DFT results

LuTeBr [No. 123]; r²SCAN+rVV10; total spin moment 0.00 μB/formula unit
intermetallic Ti10Nb4Ga [No. 12]; DFT (r2SCAN); total magnetization 0.00 μB per formula unit